When AgAuZnSiSe4 in I-4 is calculated with r²SCAN-L (remark: doubtful: the gap is so narrow that the bands may be inverted), the orientationally averaged effective hole mass (harmonic average) is 0.783 m0. We ran r2SCAN on In3Se2 in R-3m and found that its a-axis plasma energy is 3.7 eV and its c-axis plasma frequency is 3.5 eV.